AlTcW₂Si₅ (space group Fmm2)
functional: DFT (r2SCAN)
unit cell volume (Z = 4): 482.4 Å³
volume per atom: 13.40 Å³

ZnCdMgTe₃ (space group P3m1)
functional: SevenNet-l3i5 (machine-learned potential)
unit cell volume (6 atoms): 200.7 Å³

AuAgO₂ (space group Cmcm)
functional: DFT-PBEsol
remark: doubtful: it relaxed to a cell whose proportions differ from the given one's by over 8%
unit cell volume (16 atoms): 236.3 Å³
volume per atom: 14.77 Å³

Al₃LaO₆ (space group C2/c)
functional: hybrid DFT (HSE06)
unit cell volume: 522.8 Å³
number of atoms in the cell: 40
volume per atom: 13.07 Å³